compound & symmetry & functional & spin magnetization μ₀M [T] \\
\hline
Zr$_{6}$Co$_{5}$Rh & Cmmm & r²SCAN + spin-orbit coupling & 0.33 \\
V2CrRu3 & Cmmm & r²SCAN + spin-orbit coupling & 0.54 \\
Y$_{3}$MnFe$_{8}$ & R3m & r²SCAN + spin-orbit coupling & 1.28 \\
Co2CrGe & P4/mmm & r²SCAN + spin-orbit coupling & 1.01 \\
Sc$_{6}$Co$_{5}$Ga & Immm & r²SCAN + spin-orbit coupling & 0.17 \\
MnH2Br6 & C2/c & r²SCAN + spin-orbit coupling & 0.15 \\
Sc$_{5}$HfCo$_{6}$ & Cmmm & r²SCAN + spin-orbit coupling & 0.12 \\
CoNi$_{8}$Cu$_{2}$ & C2/m & r²SCAN + spin-orbit coupling & 0.73 \\
CoIr$_{3}$ & Pmmn & r²SCAN + spin-orbit coupling & 0.63 \\
Ni3Cu & Imm2 & r²SCAN + spin-orbit coupling & 0.55 \\
CuCoMnSe$_{3}$ & P2$_{1}$/m & r²SCAN + spin-orbit coupling & 0.13 \\
Sc$_{6}$Co$_{5}$Al & Immm & r²SCAN + spin-orbit coupling & 0.15 \\